W2Fe3Si (space group P63/mmc) was studied in r2SCAN, where its magnetic moment equals 7.35 μB per formula unit.
Within r2SCAN, hexagonal Pb3InZr5 (space group #193) is found to have a total magnetic moment of 0.00 μB per formula unit.